DFT results

CdSiBr6 (space group R-3); MS2; unit cell volume (hexagonal axes): 653.9 Å³; number of atoms in the cell: 24
Li$_{2}$MgSiS$_{4}$ (space group I$\bar{4}$2m); PET-MAD-S 1.6 (machine-learned potential); unit cell volume: 319.7 Å³; number of formula units Z: 2
Ga$_{3}$In$_{2}$As$_{4}$P (space group I$\bar{4}$m2); PBEsol; unit cell volume (20 atoms): 485.2 Å³
Nb$_{3}$ZrO$_{8}$ (space group C222); PBEsol; unit cell volume (Z = 2): 294.3 Å³
AlNaH$_{2}$ (space group Cmcm); PET-OMat-S (machine-learned potential); unit cell volume: 254.5 Å³; number of atoms in the cell: 16
NaSbF6 (space group Fm-3m); PBEsol; unit cell volume: 588.9 Å³; number of atoms in the cell: 32; volume per atom: 18.40 Å³
Li2CaO2 (space group P-3m1); HSE06+D3; unit cell volume (Z = 1): 49.40 Å³; volume per atom: 9.880 Å³
TaZrSi4 (space group Cm); PBEsol; unit cell volume: 200.5 Å³; number of formula units Z: 2; volume per atom: 16.71 Å³
Pt$_{2}$B (space group P6$_{3}$/mmc); vdW-DF3-opt2; unit cell volume (Z = 2): 76.53 Å³
Ce$_{4}$AgNa$_{4}$Rb$_{7}$F$_{24}$ (space group P1); r2SCAN+U; unit cell volume (40 atoms): 733.2 Å³; volume per atom: 18.33 Å³
Cu$_{4}$YP$_{2}$ (space group P4$_{2}$/mnm); r²SCAN; unit cell volume: 196.4 Å³; number of formula units Z: 2
Mg6TiNb2Pb3 (space group C2/m); OFR2; unit cell volume: 479.0 Å³; number of atoms in the cell: 24
Ca$_{6}$S$_{5}$ (space group C2/m); r²SCAN; unit cell volume (22 atoms): 549.4 Å³
NiZnB (space group Pmn2$_{1}$); WC; unit cell volume (Z = 2): 63.26 Å³
TlTiVO5 (space group P212121); r2SCAN+U; unit cell volume (32 atoms): 430.1 Å³; volume per atom: 13.44 Å³
FeIr$_{3}$ (space group P6$_{3}$/mmc); HSE06 (remark: not the ground state; doubtful); unit cell volume (8 atoms): 110.4 Å³
Cu$_{2}$LiPSe$_{4}$ (space group I$\bar{4}$2m); r²SCAN; unit cell volume (16 atoms): 339.7 Å³
AlGa$_{3}$N$_{2}$Sb$_{2}$ (space group P3m1); r²SCAN; unit cell volume: 147.6 Å³; number of formula units Z: 1; volume per atom: 18.45 Å³
Cd$_{2}$TeSe (space group Cm); PET-MAD-S 1.6 (machine-learned potential); unit cell volume: 512.1 Å³; number of formula units Z: 4
C$_{34}$H$_{24}$O$_{2}$ (space group C2/c); rVV10; unit cell volume: 2268 Å³; number of formula units Z: 4
ε-InSe (space group P$\bar{6}$m2); PBE+D3(BJ); unit cell volume: 232.2 Å³; number of atoms in the cell: 8
Heusler YCu2In (space group Fm-3m); PBE; unit cell volume (16 atoms): 294.7 Å³
Ir$_{3}$Al$_{5}$Rh (space group Imm2); PBEsol; unit cell volume (Z = 2): 251.4 Å³; volume per atom: 13.97 Å³
InBa$_{2}$SbSe$_{5}$ (space group Cmc2$_{1}$); BLYP; unit cell volume: 1203 Å³; number of atoms in the cell: 36
monoclinic H$_{2}$CdO$_{2}$; PBE+D3(BJ); unit cell volume: 202.0 Å³; number of atoms in the cell: 20
wurtzite SiGe; PET-OMat-S (machine-learned potential); unit cell volume: 87.79 Å³; number of formula units Z: 2; volume per atom: 21.95 Å³
TlICl$_{4}$ (space group Imma); r²SCAN; unit cell volume: 907.0 Å³; number of formula units Z: 4
Li2(HF)2(HF2)2·H2O (space group C2); r2SCAN+rVV10; unit cell volume: 299.1 Å³; number of atoms in the cell: 30
WNbS$_{4}$ (space group Pm); PBE+D3(BJ); unit cell volume: 213.8 Å³; number of formula units Z: 2
BeFeK$_{2}$H$_{6}$ (space group P$\bar{3}$m1); r²SCAN; unit cell volume (10 atoms): 112.3 Å³
Ac$_{2}$SeF$_{4}$ (space group R3m); r2SCANh; unit cell volume (hexagonal axes, Z = 3): 386.4 Å³
Mn2SnSe2S2 (space group Cmmm); r²SCAN; unit cell volume: 299.3 Å³; number of atoms in the cell: 14